Calculated properties

Formula, Symmetry, Theory, Density [g/cm³], Energy above competing phases [meV/atom], Cohesive energy [eV/atom]
GaReI6, P-1, r²SCAN+rVV10, 4.97, 33, 2.74
BiSbSe3, P21/m, r²SCAN+rVV10, 6.68, 9, 3.04